Crystal  Symmetry  System  Method  Frequency at which the normalised accumulated lattice thermal conductivity reaches 50% [cm^-1]  Frequency at which the normalised accumulated lattice thermal conductivity reaches 90% [cm^-1]
ZnMg₂TeO₆  R3  T = 600 K  r2SCAN meta-GGA  64  153
ErKO₂  R-3m  T = 300 K  r2SCAN meta-GGA  88  156
RhZrSb  F-43m  T = 300 K  r2SCAN meta-GGA  87  161
Cd₂HgMgS₄  I-42m  T = 300 K  r2SCAN+rVV10  26  80
CuB4O7  Cmcm  at 600 K  r2SCAN meta-GGA  118  516
BaFe₂P₂O₈  P1  T = 300 K  r2SCAN+U  61  253
LuSBr  Pmmn  T = 300 K  r2SCAN+rVV10  43  120
MgSrH₄  Cmc2₁  T = 300 K  r2SCAN meta-GGA  55  247
La5InS8  I-4  at 600 K  r2SCAN meta-GGA  34  108
TiNa₂O₃  C2/c  T = 600 K  r2SCAN meta-GGA  79  357
Ba₇PdB₆O₁₈  R-3  T = 300 K  r2SCAN meta-GGA  39  103
ordered Mg₀.₅Zn₀.₅F₂  Pnc2  T = 600 K  r2SCAN meta-GGA  77  234
FeIn(BO3)2  R-3  at 600 K  r2SCAN+U  86  242
Ga₄BaSb₂O₁₂  I4/m  T = 300 K  r2SCAN meta-GGA  59  209
ThSrP₂S₈  P4₂/mbc  T = 600 K  r2SCAN+rVV10  29  62
Y₂SrSi₃O₁₀  P-1  T = 600 K  r2SCAN meta-GGA  64  250
Zr₃Ge  P4₂/n  T = 600 K  r2SCAN meta-GGA  51  136
PtCu₃O₆  R3  T = 300 K  r2SCAN meta-GGA  69  169
RbNdO2  R-3m  at 300 K  r2SCAN meta-GGA  82  165
zircon-type YAsO4  I41/amd  at 300 K  r2SCAN meta-GGA  82  203
InPt₂Zr₂Sb  I-42d  T = 600 K  r2SCAN meta-GGA  57  137
Si₃As₄  P-43m  T = 600 K  r2SCAN meta-GGA  69  143
YBi2InO6  P21/c  at 600 K  r2SCAN meta-GGA  48  191
ordered Mg₀.₂₅Zn₀.₇₅S  P-43m  T = 300 K  r2SCAN meta-GGA  47  94
Mg3Sb2  P-3m1  at 300 K  r2SCAN+rVV10  50  114
K₂B₂S₇  C2/c  T = 300 K  r2SCAN meta-GGA  36  163
Zn₂MgTeO₆  C2/c  T = 600 K  r2SCAN meta-GGA  58  127
BiInTe  Pnma  at 300 K  r2SCAN+rVV10  24  49
ZnCdSeS  R3m  T = 300 K  r2SCAN meta-GGA  31  83